Simulation summary

Calculations on UNi5 (F-43m) with r2SCAN yield a B0 of 189 GPa. Calculations on orthorhombic Sc2Co5NiB4 (No. 65) with MACE-MPA-0 (machine-learned potential) yield a B0 of 220 GPa.